According to hybrid DFT (HSE06), Ge₂Pt₂Y (P4/nmm, No. 129) has a unit cell volume (10 atoms) of 183.6 Å³.